r²SCAN+rVV10 predicts that C13H13NO (#2) has an electric field gradient V_zz at O of 14.9 ×10²¹ V/m², an EFG asymmetry parameter η at the O site of 0.87, a size of the O NMR quadrupolar coupling C_Q of 9.20 MHz, a max. NQR freq. (O) of 2.48 MHz, an electric field gradient V_zz at N of -8.48 ×10²¹ V/m² and an EFG asymmetry parameter η at the N site of 0.27.
r²SCAN+U predicts that Br6Fr2KPu (#225) has an electric field gradient V_zz at Br of 6.40 ×10²¹ V/m², an EFG asymmetry parameter η at the Br site of 0.04, a size of the Br NMR quadrupolar coupling C_Q of 47.8 MHz and a max. NQR freq. (Br) of 23.9 MHz.
r²SCAN+rVV10 predicts that Fr5PdO2Se (P4/mmm) has an electric field gradient V_zz at O of 2.67 ×10²¹ V/m², an EFG asymmetry parameter η at the O site of 0.00, a size of the O NMR quadrupolar coupling C_Q of 1.65 MHz, a max. NQR freq. (O) of 0.495 MHz, an electric field gradient V_zz at Se of -0.71 ×10²¹ V/m² and an EFG asymmetry parameter η at the Se site of 0.00.
DFT (r2SCAN) predicts that CrSi3V4 (#140) has an electric field gradient V_zz at V of -1.96 ×10²¹ V/m², an EFG asymmetry parameter η at the V site of 0.27, a size of the V NMR quadrupolar coupling C_Q of 2.46 MHz, a max. NQR freq. (V) of 0.523 MHz, an electric field gradient V_zz at Cr of -2.60 ×10²¹ V/m² and an EFG asymmetry parameter η at the Cr site of 0.00.
DFT (r2SCAN) gives Be4MoW (#164) an electric field gradient V_zz at W of -1.30 ×10²¹ V/m², an EFG asymmetry parameter η at the W site of 0.00, an electric field gradient V_zz at Mo of -1.77 ×10²¹ V/m², an EFG asymmetry parameter η at the Mo site of 0.00, a size of the Mo NMR quadrupolar coupling C_Q of 0.943 MHz and a max. NQR freq. (Mo) of 0.283 MHz.
r²SCAN+U+rVV10 gives Br6MnNa3 (#15) an electric field gradient V_zz at Mn of 4.00 ×10²¹ V/m², an EFG asymmetry parameter η at the Mn site of 0.05, a size of the Mn NMR quadrupolar coupling C_Q of 31.9 MHz and a max. NQR freq. (Mn) of 9.57 MHz.
r²SCAN+rVV10 gives GaIn2Se4Tl (#23) an electric field gradient V_zz at Se of -17.0 ×10²¹ V/m² and an EFG asymmetry parameter η at the Se site of 0.61.
DFT (r2SCAN) gives RhSc3Si3 (#62) an electric field gradient V_zz at Rh of -1.26 ×10²¹ V/m² and an EFG asymmetry parameter η at the Rh site of 1.